First-principles data

[PET-MAD-S 1.6 (machine-learned potential)] InGa5P6 (space group P-4m2): conventional cell volume = 253.0 Å³, number of atoms in the cell = 12, volume per atom = 21.08 Å³
[DFT (r2SCAN)] Ba3SrHf2Se8 (space group C2): conventional cell volume (28 atoms) = 950.1 Å³, volume per atom = 33.93 Å³